ZnCuLaP₂ in No. 156, electron carriers / r2SCAN + SOC (remark: The undoped crystal's own electrons and holes change the coefficient by 10 μV/K or more up to 10¹⁸ per cm³ at 300 K, up to 10¹⁹ at 600 K and up to 10²⁰ at 900 K, and the second set's often at heavier doping and lower temperature too. Those values hang on the gap, and on giving electrons and holes the same relaxation time. r2SCAN usually makes a gap too narrow. HSE06 gives these bands a gap of 0.48 eV) / S (900 K, doping 1e+18 cm⁻³): -39 uV/K / S (900 K, doping 1e+19 cm⁻³): -86 uV/K / S (900 K, doping 1e+20 cm⁻³): -219 uV/K / S (900 K, doping 1e+21 cm⁻³): -108 uV/K
Ni₅As in No. 65 / r2SCAN meta-GGA / Im ε_inter at ħω = 0.5 eV: 82 / Im ε_inter at ħω = 0.75 eV: 79 / Im ε_inter at ħω = 1 eV: 53 / Im ε_inter at ħω = 1.25 eV: 42 / Im ε_inter at ħω = 1.5 eV: 32 / Im ε_inter at ħω = 2 eV: 23
Mg5Ru in C2/m / r2SCAN meta-GGA / electric field gradient (EFG) Vzz at ruthenium nuclei: -4.47 ×10²¹ V/m² / ruthenium electric field gradient (EFG) asymmetry parameter: 0.92 / magnitude of e²qQ/h at the Ru site: 49.7 MHz / highest ν_NQR(Ru): 13.3 MHz
Na2AgP2O7 in C2/c, at 300 K / r2SCAN meta-GGA / median phonon MFP for thermal transport: 13 nm / median group velocity of heat-carrying phonons: 2.2 km/s / κ-weighted median phonon relaxation time: 5.3 ps
PdCs₂Se₁₆ in No. 117 / HSE06 hybrid DFT / computed band gap Eg: 1.62 eV
Sn₂MgCaO₆ in No. 146 / r2SCAN meta-GGA / electron band mass: 0.34 m0
Zn₄Cr in No. 87 / r2SCAN meta-GGA / ε′(633 nm): -7.2 / Im(ε) at 633 nm: 21
Eu₆SeO₁₂ in No. 148 / r2SCAN meta-GGA / conduction-band effective mass parallel to the ab plane: 5.1 m0 / conduction-band effective mass along c: 20 m0
Al₂Y₆La in No. 12 / r2SCAN meta-GGA / lanthanum 5d occupation number per atom: 2.3 / occupied La 5d band center relative to the Fermi level: -1.33 eV / lanthanum 4f occupation number per atom: 0.1 / occupied La 4f band center relative to the Fermi level: -0.85 eV / yttrium 4d occupation number per atom: 2.0 / occupied Y 4d band center relative to the Fermi level: -1.18 eV
antifluorite Na2Se in Fm-3m / PET-OMat-S (machine-learned potential) / average lattice thermal conductivity at 300 K: 3.431 W/(m·K) / direction-averaged lattice contribution to the thermal conductivity at 300 K with every element isotopically pure: 3.464 W/(m·K)
Ga₇Fe₅Zr in No. 8, neutral Zr-on-Fe antisite (next to 4 Fe and 6 Ga), simulation box of 26 atoms / PBEsol+DMFT / maximum dynamically screened moment of a d shell in the paramagnetic state: 1.413 μB / highest instantaneous on-site magnetic moment of the d electrons: 2.136 μB
Sn₃Te₂Se in No. 156, (123̄2) surface / r2SCAN+rVV10 / γ_surf: 0.38 J/m²
Nb₂Mn₂O₇ in No. 12 / r2SCAN+U / shortest Nb–O distance: 1.83 angstrom / shortest Mn–O distance: 2.09 angstrom
Pb₂O₃ in No. 62 / r2SCAN meta-GGA / electron DOS effective mass: 2.6 m0 / electron effective density of states (Nc) at 300 K: 1.1e+20 per cm³ / energy distance from the lowest conduction band to the next: 0.71 eV / hole effective mass mh*: 1.6 m0 / hole DOS effective mass: 4.0 m0 / valence-band effective DOS at 300 K: 2e+20 per cm³
SiAlBaON glass (20 at.% Si, 15.1 at.% Al, 2.6 at.% Ba, 56 at.% O and 6.2 at.% N) / r2SCAN+rVV10 (remark: a learned potential made the glass) / density (d): 2.941 g/cm³ / tensile modulus: 93.354 GPa / average cation CN: 4.396 / mean nearest-neighbour bond distance: 1.862 angstrom / energy of formation ΔEf: -2.871 eV/atom
C₁₈H₁₀BF₂N₃ in No. 2 / HSE06 hybrid DFT / computed minimum direct band gap: 2.02 eV / computed band gap with SOC: 2.02 eV
orthorhombic Co₂Si(100)/cubic CeO₂(111) interface / r2SCAN+rVV10 / shortest interatomic distance across the interface: 1.80 angstrom / interface dipole: -0.369 eV
ReTi₃Sc₄N₈ in No. 166 / r2SCAN meta-GGA / volume per atom: 10.3 Å³ per atom
AgGeTeO₆ in No. 15 / r2SCAN meta-GGA (remark: without LO-TO splitting) / highest-frequency Γ mode without LO–TO splitting: 715 cm^-1
CuPd₃Sr₂Ge₄ in No. 115 / r2SCAN meta-GGA / electric field gradient (EFG) Vzz at strontium nuclei: -1.09 ×10²¹ V/m² / strontium electric field gradient (EFG) asymmetry parameter: 0.72 / magnitude of e²qQ/h at the Sr site: 8.06 MHz / highest ν_NQR(Sr): 1.28 MHz / electric field gradient (EFG) Vzz at copper nuclei: 0.68 ×10²¹ V/m² / copper electric field gradient (EFG) asymmetry parameter: 0.00
ordered Hg₀.₅Mg₀.₅S₀.₂₅Te₀.₅Se₀.₂₅ in No. 38, with the lattice vectors of Cd₂Mg₂STe₂Se / r2SCAN meta-GGA (remark: without LO-TO splitting) / highest-frequency Γ mode without LO–TO splitting: 319 cm^-1
Zr₂PS₂ in No. 166 / vdW-DF-cx / near-Fermi-level density of states (DOS, window half-width ≈ 0.4 eV): 0.346 states/eV per atom
orthorhombic GeS₂ in No. 43, T = 300 K / r2SCAN+rVV10 / a-axis phonon thermal conductivity κph: 1.3 W/(m·K) / phonon thermal conductivity along b: 1.1 W/(m·K) / lattice thermal conductivity κl in the c direction: 0.56 W/(m·K)
AlVO3 in P-1 / r2SCAN+U / Al-projected mean phonon frequency: 412 cm^-1 / V-projected mean phonon frequency: 297 cm^-1 / O-projected mean phonon frequency: 490 cm^-1
Pt₂Pd in No. 139 / r2SCAN meta-GGA / bulk modulus: 233 GPa
MgSrO₂ in No. 62, hole transport / r2SCAN + SOC / S (600 K, doping 1e+18 cm⁻³): 792 uV/K / S (600 K, doping 1e+19 cm⁻³): 594 uV/K / S (600 K, doping 1e+20 cm⁻³): 395 uV/K / S (600 K, doping 1e+21 cm⁻³): 199 uV/K
Ni₄ZnO₅ in No. 12 / r2SCAN+U / shortest Ni–O distance: 2.09 angstrom / shortest Zn–O distance: 2.11 angstrom
Si-Ca-B-O glass (cation ratio Si:Ca:B = 84:9:7) / r2SCAN+rVV10 (remark: a learned potential made the glass) / mean Born charge of B: 2.27 e / mean Born charge of Ca: 2.30 e / mean Born charge of O: -1.63 e / mean Born charge of Si: 3.21 e
hafnium strontium scandium oxide glass (Hf₀.₆Sr₀.₃₅Sc₀.₀₅O₁.₆₂₅) / r2SCAN+rVV10 (remark: a learned potential made the glass) / cv (harmonic, 500 K): 0.359 kJ/(kg K) / cv (harmonic, 600 K): 0.369 kJ/(kg K)
ordered AgGa₀.₅Al₀.₅O₂ in No. 82 / r2SCAN + SOC (remark: The undoped crystal's own electrons and holes change the coefficient by 10 μV/K or more up to 10¹⁸ per cm³ at 600 K and up to 10¹⁹ at 900 K, and the second set's often at heavier doping and lower temperature too. Those values, of which some even have their sign reversed, hang on the gap, and on giving electrons and holes the same relaxation time. r2SCAN usually makes a gap too narrow. HSE06 gives these bands a gap of 1.95 eV) / undoped conductivity σ along lattice vector a divided by scattering time τ at 600 K: 0.0073 ×10¹⁸ per Ω m s / undoped conductivity σ along lattice vector a divided by scattering time τ at 900 K: 0.17 ×10¹⁸ per Ω m s / c-axis electrical conductivity per relaxation time σ/τ of the undoped material at 600 K: 0.0065 ×10¹⁸ per Ω m s / c-axis electrical conductivity per relaxation time σ/τ of the undoped material at 900 K: 0.15 ×10¹⁸ per Ω m s
As-S-Se-Ge glass (24 at.% S, 24 at.% Se and 23 at.% Ge, balance As) / r2SCAN+rVV10 (remark: a learned potential made the glass) / cv (harmonic, 100 K): 0.234 kJ/(kg K) / cv (harmonic, 150 K): 0.293 kJ/(kg K) / cv (harmonic, 200 K): 0.325 kJ/(kg K) / cv (harmonic, 250 K): 0.343 kJ/(kg K) / cv (harmonic, 300 K): 0.354 kJ/(kg K) / cv (harmonic, 400 K): 0.366 kJ/(kg K)
SnAgPd in No. 129 / r2SCAN meta-GGA / 4d-projected local density of states at the Fermi level per eV per palladium atom: 0.21 / 4d-projected local density of states at the Fermi level per eV per silver atom: 0.051 / 5s-projected local density of states at the Fermi level per eV per tin atom: 0.12 / 5p-projected local density of states at the Fermi level per eV per tin atom: 0.45